Compound	Space group	Functional	Volume [Å³ per atom]
Y2Au3Ga	Pmm2	r²SCAN	21
Sn5Ge4Si3	Cm	LDA	26